Within DFT-r2SCAN, SnSi8C (R3m, no. 160) is found to have a unit cell volume (hexagonal axes) of 583.2 Å³, a number of formula units Z of 3 and a volume per atom of 19.44 Å³.
Within DFT-PBE, Ca2SO (P4/mmm, no. 123) is found to have a cell volume V (4 atoms) of 76.75 Å³.